formula; symmetry; method; surface energy [J/m²]; work function [eV]; experiment
metallic rhodium; Amm2; PBEsol, for its lowest face; 1.35; 4.86; Rh (Fm-3m): work function = 4.6 eV (photoelectric)